Ca4AlGa3O10 (C2) / r2SCAN / conventional cell volume (36 atoms) 428.2 Å³ / volume per atom 11.89 Å³
Ti4TaRu (C2/m, monoclinic) / PBEsol / conventional cell volume (Z = 2) 189.9 Å³ / volume per atom 15.82 Å³
USeAs (P4/nmm, tetragonal) / mBEEF / conventional cell volume 134.8 Å³ / number of atoms in the cell 6 / volume per atom 22.47 Å³
InGaP2 (R-3m, rhombohedral) / LDA / conventional cell volume (hexagonal axes) 216.9 Å³ / number of formula units Z 3 / volume per atom 18.08 Å³
Cd2SnSe4 (I-4, tetragonal) / r2SCAN+rVV10 / conventional cell volume (14 atoms) 394.5 Å³
Re6AlGe (Pm-3, cubic) / MACE-MPA-0 (machine-learned potential) / conventional cell volume (Z = 1) 115.3 Å³
WAl31 (Pm-3m) / r2SCAN / conventional cell volume (32 atoms) 509.1 Å³ / volume per atom 15.91 Å³
LuAc2Mg (Fm-3m, cubic) / r2SCAN / conventional cell volume (16 atoms) 571.5 Å³
La4C2Cl5 (Immm, orthorhombic) / r2SCAN+rVV10 / conventional cell volume 539.0 Å³ / number of atoms in the cell 22
Pt5Se2S2 (Pc, monoclinic) / r2SCAN / conventional cell volume (18 atoms) 320.9 Å³ / volume per atom 17.83 Å³
HfNbSe4 (P2/m, monoclinic) / rVV10 / conventional cell volume 144.4 Å³ / number of atoms in the cell 6 / volume per atom 24.06 Å³
NbW2RuO8 (Cmmm, orthorhombic) / PBE / conventional cell volume 272.6 Å³ / number of formula units Z 2 / volume per atom 11.36 Å³
MoBeB (P-6m2, hexagonal) / r2SCAN / conventional cell volume (Z = 1) 27.81 Å³
Sc4Ag2HgAl (C2/m, monoclinic) / r2SCAN / conventional cell volume 324.4 Å³ / number of atoms in the cell 16
Pt3Li2 (C2/m, monoclinic) / PET-OMat-S (machine-learned potential) / conventional cell volume 142.8 Å³ / number of atoms in the cell 10
Sr2MnCoO6 (P4/mmm, tetragonal) / MACE-MPA-0 (machine-learned potential) / conventional cell volume 117.1 Å³ / number of formula units Z 1
LiZr3TaN6 (C2) / PBEsol / conventional cell volume 267.5 Å³ / number of formula units Z 2
C12H17NO3S (P-1) / r2SCAN+rVV10 / conventional cell volume (68 atoms) 601.8 Å³
LiSrBi (P63/mmc, hexagonal) / r2SCAN / conventional cell volume (Z = 2) 177.4 Å³
WVO4 (Cmmm, orthorhombic) / revPBE / conventional cell volume (12 atoms) 132.1 Å³
C14H24Sn2 (C2/m, monoclinic) / r2SCAN+D3(BJ) / conventional cell volume (80 atoms) 847.9 Å³
Cs2RbI3 (P63/mcm, hexagonal) / HSEsol / conventional cell volume (Z = 2) 642.1 Å³
Pb2HgS3 (C2/m, monoclinic) / r2SCAN+rVV10 / conventional cell volume (12 atoms) 301.1 Å³ / volume per atom 25.09 Å³
Rh7Ni2 (P-31m) / HSE06 / conventional cell volume (9 atoms) 119.8 Å³
HfSiO4 (R-3m, rhombohedral) / PET-MAD-S 1.6 (machine-learned potential) / conventional cell volume (hexagonal axes) 823.9 Å³ / number of formula units Z 6 / volume per atom 22.89 Å³
SiGeC4N8 (P-43m, cubic) / PBEsol / conventional cell volume 310.5 Å³ / number of formula units Z 1 / volume per atom 22.18 Å³
trigonal Cs3Sb2Br9 / r2SCANh / conventional cell volume (Z = 1) 539.0 Å³
CsGdHgSe3 (Cmcm, orthorhombic) / HSEsol / conventional cell volume (Z = 4) 745.7 Å³
Sc2InGaN4 (Pm, monoclinic) / WC / conventional cell volume 111.0 Å³ / number of atoms in the cell 8
zinc blende InN / PET-OMAD-S+D3(BJ) (machine-learned potential) / conventional cell volume (8 atoms) 121.9 Å³ / volume per atom 15.24 Å³
Na15Ba12RhAs16 (Cm, monoclinic) / r2SCANh / conventional cell volume 2448 Å³ / number of formula units Z 2
TaWTe4 (P-6m2, hexagonal) / rev-vdW-DF2 / conventional cell volume 157.0 Å³ / number of formula units Z 1 / volume per atom 26.17 Å³